DFT results

Q: What does r²SCAN give for the (10-2) face of As2 Ca1 (P2₁/m, No. 11) (As termination above Ca, As and As)?
A: The work function Φ is 3.55 eV.

Task: estimate the r2SCAN+D3(BJ) result for the (110) face of Au1 In3 Zr4 (P4/mmm, No. 123) (11.0 Å thick film).
Answer: work function Φ 3.89 eV

Q: What does r²SCAN give for the (100) surface of Y2PdAl8 (P4/mmm) (ending in 5 Al over Y2PdAl3)?
A: The work function Φ is 4.46 eV.

Q: What does r2SCAN+rVV10 give for the (20-3) face of Mo1 Ta6 (C2/m, No. 12)?
A: The work function Φ is 4.93 eV.

Q: What does r²SCAN give for a (10-10) slab of C1 O2 Zr6 (approximately 15 Å thick, indexed in the ordered unit cell, with Se on the outermost O sites)?
A: The work function Φ is 3.92 eV.

Task: estimate the r²SCAN result for the (110) face of Cd1 Ge2 Ho2 (P4/mbm, No. 127) (Ho termination above 2 Cd).
Answer: work function Φ 3.49 eV

Task: estimate the r²SCAN result for the (110) face of C15 HfCo₂ (half a plane of Co termination above HfCo).
Answer: work function Φ 4.15 eV

Q: What does r²SCAN give for the (301) face of P1 Zr3 (Pnma, No. 62)?
A: The work function Φ is 3.43 eV.

Task: estimate the BEEF-vdW result for the (110) surface of HfPdCu (I4mm) (11.9 Å film).
Answer: work function Φ 4.47 eV

Q: What does r²SCAN give for the (001) face of Al3 Ru2 (I4/mmm, No. 139)?
A: The work function Φ is 3.28 eV.

Q: What does r²SCAN give for the (0001) face of Al5 Ba5 Si1 (P-6m2, No. 187) (Ba termination above BaAl)?
A: The work function Φ is 2.17 eV.

Task: estimate the r²SCAN result for the (100) face of B4 Os4 Pr1 (P4₂/n, No. 86) (half a plane of Pr termination above Os).
Answer: work function Φ 3.49 eV

Task: estimate the r²SCAN result for the (0001) face of Au1 Gd1 Sn1 (P6₃mc, No. 186) (Sn termination above Au).
Answer: work function Φ 4.39 eV

Q: What does PBEsol give for the (100) surface of ZrIrPtZn (I-4m2) (6.1 Å film)?
A: The work function Φ is 4.41 eV.

Q: What does PBEsol give for a (10-10) slab of Co3 Ge1 Hf2 (approximately 9 Å thick, indexed in the ordered unit cell, with Ni on the outermost Co sites)?
A: The work function Φ is 4.13 eV.

Task: estimate the r²SCAN result for the (211) face of Pb1 Pd8 (I4/mmm, No. 139).
Answer: work function Φ 4.62 eV